Calculations on monoclinic thallium thulium yttrium telluride Tl<sub>3</sub>TmY<sub>2</sub>Te<sub>6</sub> (space group C2/m) with r2SCAN+rVV10 shifted to the HSE06 gap (remark: 4f levels left out) yield a calculated absorption edge offset above E<sub>g</sub> of 1.42 eV, a direct-transition absorption onset at α = 10 × 10⁴ cm⁻¹ of 2.85 eV, an α at 589 nm (direct transitions only) of 0.080 per μm and a limiting efficiency of a 0.5-micrometre-thick solar cell based on the direct absorption spectrum of 5.2 %.
Calculations on Zr<sub>i</sub> in t-ZrO<sub>2</sub> with HSE06 (remark: further charges may be stable) yield a 300 K emission peak width (FWHM) for capture of a VBM hole by the +3 charge state of 0.58 eV.
With r2SCAN, we obtain for trigonal chromium manganese arsenide CrMnAs<sub>2</sub> (space group P-3m1) a real part of the dielectric constant at a wavelength of 633 nm of 2.4 and an imaginary dielectric function ε<sub>2</sub>(633 nm) of 15.
Measurements on V2O5 (Pmmn) find a band gap of 2.17 eV. With GW (G0W0 from r2SCAN), we obtain for monoclinic vanadium oxide V<sub>2</sub>O<sub>5</sub> (space group C2/m) a calculated band gap E<sub>g</sub> of 3.32 eV.
Calculations on orthorhombic praseodymium rhenium oxide Pr<sub>3</sub>ReO<sub>7</sub> (space group Cmcm) with r2SCAN yield an electron effective mass m* of 4.20 m_0.
Calculations on the (0001) surface of hexagonal AgNiO<sub>2</sub> (space group P6<sub>3</sub>/mmc) (outermost layer half a layer of Ag, subsurface O) with r2SCAN yield a surface energy of 1.57 J/m^2.
Calculations on the (101) surface of MgY8S4 (space group I4/m) (11.0 Å film) with HSE06 yield a density of states within about 0.2 eV of the Fermi energy of 0.590 states/eV per atom.
With PET-OMat-S (machine-learned potential), we obtain for rhombohedral nickel chromium aluminum oxide Ni<sub>2</sub>CrAl<sub>3</sub>O<sub>8</sub> (space group R-3m) an isotropic shear modulus μ (Hill approximation) of 68.98 GPa, a polycrystalline Young's modulus (Hill) of 183.7 GPa, an elastic constant C<sub>11</sub> of 290.9 GPa, an elastic constant C<sub>12</sub> of 110.7 GPa, an elastic constant C<sub>13</sub> of 123.7 GPa and an elastic constant C<sub>33</sub> of 341.4 GPa.
With r2SCAN, we obtain for YAlSi (space group Cmcm) (spin-orbit: if heavy) an electrical resistivity due to phonon scattering at 300 K in the direction of highest conductivity (r²SCAN plus any spin-orbit coupling correction) of 11.42 μΩ cm, a ratio of worst-direction to best-direction resistivity in r2SCAN, after any SOC correction of 2.61, a Ziman resistivity ρ<sub>e</sub>-ph at T = 77 K (r²SCAN plus SOC correction, if any) of 1.64 μΩ cm, a phonon-limited TCR at 300 K (r2SCAN, including any SOC correction) of 0.392 % per K, a Drude relaxation time at 300 K (r2SCAN, with any spin-orbit correction) of 16.6 fs and an unscreened plasma frequency (r2SCAN, spin-orbit corrected where applicable) of 4.33 eV.
With r2SCAN, we obtain for triclinic lithium titanium oxide Li<sub>6</sub>Ti<sub>2</sub>O<sub>7</sub> (space group P-1) a distance between the nearest titanium and oxygen atoms of 1.83 Å and a distance between the nearest lithium and oxygen atoms of 1.93 Å.
With r2SCAN, we obtain for the (100) surface of orthorhombic AgAsS (space group Pnma) (outermost layer Ag, subsurface S) a surface energy of 0.29 J/m^2.
Calculations on SrB4O7 (space group Pmn21) with r2SCAN yield a bulk modulus of 160 GPa.
With r2SCAN, we obtain for cubic aluminum chromium sulfide AlCr<sub>3</sub>S<sub>4</sub> (space group Pm-3m) a bulk modulus of 95 GPa.
Calculations on monoclinic Ga<sub>2</sub>Al<sub>2</sub>GeO<sub>8</sub> (space group C2/m) with r2SCAN shifted to the HSE06 gap yield a static refractive index n(0) of 1.77, a high-frequency dielectric constant of 3.12, a real refractive index (589 nm) of 1.79, a double refraction at long wavelengths of 0.025, a birefringence (λ = 589 nm) of 0.023 and a V-number of 58.
Calculations on monoclinic Cu<sub>3</sub>GeSe<sub>3</sub>S (space group Cm) with r2SCAN yield a Cu 3d projected DOS at the Fermi level (states/eV per Cu atom) of 0.60, a Ge 4s projected DOS at the Fermi level (states/eV per Ge atom) of 0.011, a Ge 4p projected DOS at the Fermi level (states/eV per Ge atom) of 0.045, a Se 4p projected DOS at the Fermi level (states/eV per Se atom) of 0.65 and a S 3p projected DOS at the Fermi level (states/eV per S atom) of 0.43.
With r2SCAN, we obtain for tetragonal calcium nickel gallium phosphide Ca<sub>2</sub>Ni<sub>4</sub>GaP<sub>3</sub> (space group P-4m2) a distance between the nearest nickel and phosphorus atoms of 2.26 Å, a distance between the nearest nickel and gallium atoms of 2.34 Å and a distance between the nearest calcium and phosphorus atoms of 2.98 Å.
With r2SCAN, we obtain for monoclinic scandium nitride Sc<sub>3</sub>N (space group C2/m) a density of 3.38 g/cm³, a formation energy with respect to competing phases of 82 meV per atom, a cohesive energy per atom of 5.24 eV/atom and a total DOS at the Fermi energy of 0.49 per eV per atom.
With r2SCAN, we obtain for cubic aluminum fluoride AlF<sub>3</sub> (space group Im-3) (remark: without LO-TO splitting) a maximum zone-center phonon frequency (no LO-TO splitting) of 673 cm⁻¹.
With r2SCAN, we obtain for trigonal ytterbium cobalt hydride Yb<sub>3</sub>Co<sub>2</sub>H<sub>12</sub> (space group P-3m1) a density of states at the Fermi energy of 0.52 per eV per atom.
With HSE06, we obtain for tetragonal hafnium aluminum carbide HfAlC<sub>2</sub> (space group P4/mmm) a bulk modulus of 200 GPa.
With AMSET without the carriers' screening of phonons (r2SCAN's bands fitted to HSE06's, with spin-orbit coupling), we obtain for tetragonal silver copper tantalum selenide AgCu<sub>2</sub>TaSe<sub>4</sub> (space group P-42m) (temperature: 600, bands: hse06, carriers: holes, doping: 19) a Seebeck coefficient calculated with AMSET at 600 K and a hole concentration of 10¹⁹ cm⁻³ of 456 μV/K, a peak thermoelectric power factor (PF) for holes calculated with AMSET at 600 K of 22.5 μW/(cm K²), a doping-optimised p-type AMSET power factor along the most favourable axis at 600 K of 27.5 μW/(cm K²), an AMSET peak σS² along the most favorable axis divided by σS² along the least favorable axis at equal p-type doping and 600 K of 1.4 and a peak p-type ZT at 600 K with an assumed lattice thermal conductivity of 0.85.
Calculations on LaCuSi (space group Immm) with HSE06 yield a calculated band gap E<sub>g</sub> of 0.00 eV.
With r2SCAN+U, we obtain for PbSb2O6-type MnSb<sub>2</sub>O<sub>6</sub> a number of electrons in occupied 3d states per Mn atom of 5.1, a DOS-weighted average of E − E<sub>VBM</sub> over occupied Mn 3d states of -1.78 eV, a number of electrons in occupied 5s states per Sb atom of 0.7, a DOS-weighted average of E − E<sub>VBM</sub> over occupied Sb 5s states of -8.60 eV, a number of electrons in occupied 5p states per Sb atom of 1.1 and a DOS-weighted average of E − E<sub>VBM</sub> over occupied Sb 5p states of -5.21 eV.
Calculations on Ti<sub>Al</sub> in tetragonal AgAlSiSe<sub>4</sub> (space group I-4) with r2SCAN+rVV10 with HSE06 band edges yield a zero-phonon line for electron capture in charge state +1 of 1.91 eV, an E<sub>rel</sub> (e⁻ capture at q = +1) of 0.15 eV, an average vibrational quantum for electron capture by a centre of charge +1 of 38 meV, a S (Huang–Rhys, lower bound) for e⁻ capture at q = +1 of 4.1, a configuration-coordinate crossing-point barrier for electron capture by the +1 charge state of 4.99 eV and a PL band maximum ħω_max for radiative capture of a CBM electron in charge state +1 of 1.76 eV.
Calculations on Rb3CdH5 (space group I4/mcm) (on the lattice of Cs3CdH5) with HISS yield a calculated min. direct gap of 4.613 eV.
Calculations on orthorhombic ordered Sr<sub>0.5</sub>Ca<sub>0.5</sub>Cl<sub>2</sub> (space group Cmmm) with G0W0+BSE yield an exciton binding energy (lowest direct state) of 1.133 eV, an E<sub>X</sub> (lowest bright state) of 7.748 eV and an index of refraction n at a wavelength of 589 nm accounting for electron-hole attraction of 1.666.
Calculations on NdP5O14 (space group P21/c) with r2SCAN yield a bulk-to-shear modulus ratio of 1.52, a longitudinal wave speed c<sub>L</sub> of 5.66 km s⁻¹, a shear sound velocity of 3.35 km s⁻¹, an average sound velocity of 3.71 km s⁻¹, a T<sub>D</sub> of 470 K and a minimum lattice thermal conductivity of 1.2 W/m-K.
Calculations on trigonal FrRbSeO<sub>3</sub> (space group P-3m1) with r2SCAN yield an energy above the ground-state hull of 0.0 meV per atom, a density of 5.16 g/cm³ and a formation energy per atom including spin-orbit coupling of -1.566 eV/atom.
With r2SCAN, we obtain for tetragonal TiCuAl<sub>2</sub> intermetallic (space group P4/mmm) a V<sub>zz</sub>(Ti) of 0.31 ×10²¹ V/m², an EFG asymmetry parameter η at the Ti site of 0.00, a magnitude of C<sub>Q</sub>(Ti) of 1.88 MHz, a highest Ti NQR frequency of 0.403 MHz, a V<sub>zz</sub>(Cu) of 3.48 ×10²¹ V/m² and an EFG asymmetry parameter η at the Cu site of 0.00.
Calculations on TiN(100) on top of FeSi(100) with r2SCAN+rVV10 with HSE06 band edges (remark: this method failed a lab check: a barrier's change between two metals on one substrate) yield a Φ<sub>Bn</sub> of 0.801 eV and a Φ<sub>Bp</sub> of 0.655 eV.
Calculations on monoclinic yttrium palladium germanide YPdGe<sub>3</sub> (space group P2/m) with r2SCAN yield a formation energy per atom of -0.60 eV/atom.
Calculations on hexagonal lithium oxide Li<sub>2</sub>O<sub>2</sub> (space group P-6m2) (at 300 K) with r2SCAN yield a Λ<sub>median</sub> of heat-carrying phonons of 4.2 nm, a median speed of heat-carrying phonons of 6.6 km s⁻¹ and a median phonon scattering time for heat-carrying modes of 0.70 ps.